Calculations on InPaV2O8 (I-4, tetragonal) with DFT (r2SCAN) yield a volume of the conventional unit cell of 276.5 Å³ and a number of formula units Z of 2. With DFT (r2SCAN), we obtain for rhombohedral GeSe (remark: doubtful: it relaxed to a cell whose proportions differ from the given one's by over 8%) a volume of the unit cell (hexagonal axes, 6 atoms) of 142.0 Å³. Calculations on NdNi2As2 (Pnma) with DFT-PBEsol yield a cell volume of 336.2 Å³ and a number of formula units Z of 4. With revTPSS, we obtain for LaFeB (P4/nmm) a unit cell volume (6 atoms) of 107.5 Å³. With DFT-PBEsol, we obtain for PdCu (R-3m) a cell volume V (hexagonal axes) of 78.67 Å³, a number of formula units Z of 3 and a volume per atom of 13.11 Å³. With DFT-PBE, we obtain for SnSi3 (Pmn21, orthorhombic) a volume of the conventional unit cell of 190.5 Å³ and a number of formula units Z of 2. Calculations on tr6-CaSi2 with DFT (r2SCAN) yield a unit-cell volume (hexagonal axes) of 393.7 Å³ and a number of formula units Z of 6. Calculations on ordered Sn0.1Si0.4Ge0.5 (R3m, rhombohedral) with DFT-PBEsol yield a volume of the unit cell (hexagonal axes) of 677.7 Å³ and a number of atoms in the cell of 30. Calculations on PtVSbS6 (P-1, triclinic) with r2SCAN+rVV10 yield a unit-cell volume of 368.3 Å³ and a number of formula units Z of 2. With rev-vdW-DF2, we obtain for TaMoSe4 (P-6m2, hexagonal) a volume of the conventional unit cell of 130.0 Å³ and a number of atoms in the cell of 6. Calculations on TaHfCN (P4/mmm, tetragonal) with DFT-PBEsol yield a conventional cell volume of 44.72 Å³ and a number of formula units Z of 1. Calculations on Te (Pmma, orthorhombic) with revTPSS (remark: doubtful: it relaxed to a cell whose proportions differ from the given one's by over 8%) yield a unit cell volume (4 atoms) of 127.5 Å³. Calculations on NaLiY14Si16 (Pmm2) with DFT (r2SCAN) yield a volume of the conventional unit cell of 694.1 Å³, a number of formula units Z of 1 and a volume per atom of 21.69 Å³. With r2SCAN+rVV10, we obtain for Fr3Br2F (Cmcm, orthorhombic) a unit cell volume (24 atoms) of 991.2 Å³. With DFT (r2SCAN), we obtain for AlSi2P5 (Cmc21) a conventional cell volume (32 atoms) of 536.0 Å³. Calculations on Nd3Fe4O12 (Pm, monoclinic) with r2SCAN+U yield a cell volume V of 223.2 Å³ and a number of atoms in the cell of 19. Calculations on Co2Pt (P-3m1, trigonal) with DFT (r2SCAN) yield a volume of the conventional unit cell (Z = 1) of 37.72 Å³. With PET-OMAD-S+D3(BJ) (machine-learned potential), we obtain for Ca2Cl3Br (P-6m2, hexagonal) a unit-cell volume of 198.5 Å³ and a number of formula units Z of 1. With r2SCAN+U, we obtain for hollandite BaTi6O12 (I4/m, tetragonal) a volume of the unit cell (76 atoms) of 921.9 Å³. Calculations on Cu2SnCl6 (R3, rhombohedral) with HSE06+D3(BJ) yield a unit cell volume (hexagonal axes, 27 atoms) of 607.4 Å³ and a volume per atom of 22.49 Å³. Calculations on Hf2ZrCo9 (R-3m, rhombohedral) with DFT-PBEsol yield a unit cell volume (hexagonal axes) of 444.5 Å³, a number of atoms in the cell of 36 and a volume per atom of 12.35 Å³. With PET-OMat-S (machine-learned potential), we obtain for GaAl2BN4 (Pm, monoclinic) a unit cell volume of 77.60 Å³ and a number of atoms in the cell of 8. With r2SCAN+rVV10, we obtain for LiTlTeCl6 (P312, trigonal) a unit cell volume (9 atoms) of 259.8 Å³. Calculations on Sb (C2/m, monoclinic) with vdW-DF yield a volume of the conventional unit cell of 145.9 Å³ and a number of atoms in the cell of 4.